compound  symmetry  method  result
monoclinic FeIF3  P21/c, monoclinic  r2SCAN with spin–orbit coupling  orbital moments (spins along b, I) -0.002 μB
tetragonal La4Mg3Fe  P4/mmm, tetragonal  r2SCAN with spin–orbit coupling  orbital moments (spins along c, Fe) 0.051 μB; orbital moments (spins along a, Fe) 0.040 μB
hexagonal Nb2Ni3Si  P63/mmc, hexagonal  r2SCAN with spin–orbit coupling  orbital moments (spins along c, Nb) -0.009 μB; orbital moments (spins along c, Ni) 0.031 μB; orbital moments (spins along a, Ni) 0.027 μB
V5Mo4Au  P4/mmm  r2SCAN with spin–orbit coupling  orbital moments (spins along c, Au) 0.008 μB; orbital moments (spins along a, Au) 0.012 μB
tetragonal GaCrCl2F  P4/mmm, tetragonal  r2SCAN with spin–orbit coupling  orbital moments (spins along b, Cr) -0.029 μB
rhombohedral Mg2In3VS8  R-3m, rhombohedral  r2SCAN with spin–orbit coupling  orbital moments (spins along [110], V) -0.035 μB
L21 Ru2MnSn  -  r2SCAN with spin–orbit coupling  orbital moments (spins along [1 1 −1], Ru) -0.025 μB; orbital moments (spins along [1 −1 0], Ru) -0.006 μB
VCoRhGe  I-4m2  r2SCAN with spin–orbit coupling  orbital moments (spins along c, V) 0.006 μB; orbital moments (spins along c, Rh) 0.005 μB; orbital moments (spins along a, V) 0.005 μB; orbital moments (spins along a, Rh) 0.005 μB
rhombohedral CeMg2Ni9  R-3m, rhombohedral  r2SCAN with spin–orbit coupling  orbital moments (spins along c, Ce) -0.143 μB; orbital moments (spins along a, Ce) -0.135 μB
cubic Mo3FePtN  P213, cubic  r2SCAN with spin–orbit coupling  orbital moments (spins along a, Mo) -0.002 μB; orbital moments (spins along a, Fe) 0.057 μB; orbital moments (spins along a, Pt) 0.015 μB
Co3RuIr4  P4/mmm  r2SCAN with spin–orbit coupling  orbital moments (spins along a, Ru) -0.018 μB
tetragonal Fe5NiRh2  I4/mmm, tetragonal  r2SCAN with spin–orbit coupling  orbital moments (spins along c, Ni) 0.047 μB; orbital moments (spins along a, Ni) 0.058 μB
CrCoAs2  Pmn21  r2SCAN with spin–orbit coupling  orbital moments (spins along c, Co) 0.031 μB
orthorhombic CuMnTiS4  Imma, orthorhombic  r2SCAN with spin–orbit coupling  orbital moments (spins along b, Cu) 0.007 μB; orbital moments (spins along b, Ti) -0.004 μB; orbital moments (spins along a, Cu) 0.011 μB; orbital moments (spins along a, Ti) -0.005 μB
tetragonal Zr5VRu4  P4/mmm, tetragonal  r2SCAN with spin–orbit coupling  orbital moments (spins along c, V) -0.037 μB; orbital moments (spins along a, V) -0.038 μB
Li2MnF5  C2/c  r2SCAN with spin–orbit coupling  orbital moments (spins along [−0.04 0.01 1], Mn) -0.022 μB